Calculated properties

DFT-r2SCAN predicts that Cu2TaO3 in P2/c has a D_calc of 7.58 g/cm3, an energy above the convex hull of competing phases of 59 meV per atom, a cohesive energy Ec of 5.92 eV atom⁻¹ and a D(EF) of 0.04 per eV per atom.
r²SCAN+rVV10 predicts that intermetallic BaPd4Bi12 in Im-3, No. 204 has a real part of the dielectric function at 633 nm of -12 and an imaginary relative permittivity (2nk) at 633 nm of 23.
DFT-r2SCAN gives Ca3InO in Pm-3m a lightness in the CIE L*a*b* color space of 59, a colour parameter a* of 6, a b* of -16 and a chroma C* of 17.
r²SCAN+U gives CrNiO6Te in P-31c, No. 163 a magnitude of e²qQ/h at the O site of 5.69 MHz and a highest O NQR frequency of 1.51 MHz.
DFT-r2SCAN gives HInOSe in P21/m, No. 11 a volume of 17.2 Å³/atom.
DFT-r2SCAN gives the barium magnesium titanium nitride BaMg3TiN4 in Cm, No. 8 (600 K) a median MFP of heat-carrying phonons of 9.1 nm, a median vg (heat carriers) of 3.0 km/s and a median relaxation time τ of the heat carriers of 3.9 ps.
r²SCAN + spin-orbit coupling gives p-type carriers in lead hafnium sulfide PbHfS3 in Pnma, No. 62 a Seebeck coefficient S at T = 600 K and doping concentration 1e+18 cm⁻³ of 649 uV/K, a Seebeck coefficient S at T = 600 K and doping concentration 1e+19 cm⁻³ of 451 uV/K, a Seebeck coefficient S at T = 600 K and doping concentration 1e+20 cm⁻³ of 257 uV/K and a Seebeck coefficient S at T = 600 K and doping concentration 1e+21 cm⁻³ of 86 uV/K.
DFT-r2SCAN gives YPt5Al2 in I4/mmm a total e–ph coupling constant of 0.16, a percentage of the electron-phonon coupling constant λ from the three lowest branches of 28 %, a superconducting Tc of 0.00 K, an anisotropic superconducting transition temperature of 0.00 K, an electronic heat capacity coefficient renormalised by electron-phonon coupling of 4.3 mJ/(K² mol of formula units) and a sum of the spin-up and spin-down DOS at the Fermi energy of 0.20 per eV per atom.
r²SCAN+U predicts that the barium strontium chromium oxide BaSr2Cr2O8 in C2, No. 5 has a volume of 14.3 Å³/atom.
SevenNet-l3i5+D3(BJ) (machine-learned potential) gives Al3Ba3Ge2O14Sb in P321, No. 150 a bulk elastic modulus of 98 GPa.
DFT-PBEsol gives AgZn2AlO4 in I-42m a lowest ω_opt(Γ) (< 0 if imaginary) of 59.85 1/cm.
r²SCAN with HSE06 band edges gives Al(Sn) in cubic stannic oxide in Pa-3, No. 205 (under the most favorable growth conditions for the defect) (remark: further charges may be stable) an E_f(q = +2, EF = E_VBM) of 0.64 eV, an E_f(q = +1, EF = E_VBM) of 1.55 eV, an E_f(q = 0, EF = E_VBM) of 2.57 eV and an E_f(q = -1, EF = E_VBM) of 3.59 eV.
r²SCAN+rVV10 gives MnSbS2Br in C2/m (at 300 K) an ω at 50% κph accumulation (100 nm grains) of 51 1/cm and an ω at 90% κph accumulation (100 nm grains) of 142 1/cm.
r²SCAN+rVV10 gives RbCdInP2 in C2/m an energy above the ground-state hull of 77 meV per atom, a cohesive energy Ec of 2.75 eV atom⁻¹ and a D_calc of 4.31 g/cm3.
DFT-r2SCAN gives the manganese cobalt iridium silicide MnCoIrSi in F-43m, No. 216 an abs(m_spin) on Mn (SOC) of 3.41 Bohr magnetons, an abs(m_spin) on Co (SOC) of 1.47 Bohr magnetons, an abs(m_spin) on Ir (SOC) of 0.23 Bohr magnetons and a total ms (with SOC) of 5.00 μB per formula unit.
DFT-r2SCAN gives the copper aluminum fluoride CuAlF6 in R-3, No. 148 an elastic stiffness C15 of -7.5 GPa.